DFT results

Formula & Symmetry & Theory & Volume of the conventional unit cell [Å³] & Number of atoms in the cell \\
\hline
ZrGeSb & P4/nmm & r2SCAN+rVV10 & 125.9 & 6 \\